Computed values

* KBiHf2O6 in I-42m, No. 121: r²SCAN conventional cell volume 270.0 Å³, number of formula units Z 2
* Ta3Mo2 in I4/mmm, No. 139: PET-OMat-S (machine-learned potential) conventional cell volume 171.1 Å³, number of atoms in the cell 10
* wurtzite indium nitride: GFN1-xTB (tight binding) conventional cell volume (Z = 2) 69.66 Å³, volume per atom 17.41 Å³
* K3WO3F3 in R3, No. 146: r²SCAN conventional cell volume (hexagonal axes, 30 atoms) 512.7 Å³
* AgAl in I4_1/amd, No. 141: PBEsol conventional cell volume 129.8 Å³, number of formula units Z 4
* In6SbAs2P3 in P31m: r²SCAN conventional cell volume 337.1 Å³, number of atoms in the cell 12
* FeTe2 (iron ditelluride) in Pa-3, No. 205: r²SCAN conventional cell volume (12 atoms) 296.4 Å³, volume per atom 24.70 Å³
* TaPd2Au2 in C2/m, No. 12: r²SCAN conventional cell volume 160.8 Å³, number of atoms in the cell 10